We ran r²SCAN with HSE06 band edges on Cl on O's site in Li2Mg2(SO4)3 in Pbcn (site 8d at 0.06 0.45 0.64, in the growth that favours it most) and found that its formation energy with the Fermi level at midgap is 2.02 eV.
When interstitial O in Y3BiO7 in P-1 (in equilibrium with the phases into which the crystal would decompose) is calculated with r²SCAN with HSE06 band edges, the formation energy with the Fermi level at midgap is 1.29 eV.
We ran r²SCAN+rVV10 with HSE06 band edges on In-site Mg in monoclinic InAsSe3 in #12 (growth conditions most conducive to defect formation) (remark: further charges may be stable) and found that its formation energy with the Fermi level at midgap is 0.56 eV.
When the O vacancy in trigonal BaGe4O9 in #150 (6g site at (0.25, 0.51, 0.33), under growth conditions most favorable to the defect) is calculated with r²SCAN with HSE06 band edges (remark: further charges may be stable), the formation energy with the Fermi level at midgap is 0.32 eV.
When Te-site As in monoclinic GeNb2Te4 in #14 (at (0.06, 0.01, 0.38), Wyckoff 4e, for the growth condition that minimizes the defect's E_f) is calculated with r²SCAN+rVV10 with HSE06 band edges, the formation energy with the Fermi level at midgap is 0.53 eV.
We ran r²SCAN+rVV10 with HSE06 band edges on the Ge vacancy in cubic CsGeBr3 (equilibrated with the crystal's decomposition phases) (remark: By its imaginary polar vibration the perfect crystal would distort at 0 K, and these numbers are for the undistorted form; Its formation energy is below zero at every Fermi level, so either the crystal takes up this defect in bulk, or a competing phase that would limit it isn't listed) and found that its formation energy with the Fermi level at midgap is -1.65 eV.
When Mg on Y's site in CsYCdSe3 in Cmcm (in the growth that favours it most) is calculated with r²SCAN+rVV10 with HSE06 band edges, the formation energy with the Fermi level at midgap is 0.05 eV.
We ran r²SCAN with HSE06 band edges on the O vacancy in orthorhombic PtP2O6 in #53 (Wyckoff 8i, x = 0.11, y = 0.26, z = 0.83, growth conditions giving the defect its lowest formation energy) (remark: further charges may be stable) and found that its formation energy with the Fermi level at midgap is 0.93 eV.